Compound  Space group  Theory  Mean free-carrier plasma frequency ω$_{pl}$ [eV]
trigonal K$_3$Ag$_2$Au$_2$Se$_2$  P-3m1, no. 164  r²SCAN, from the Fermi surface  2.53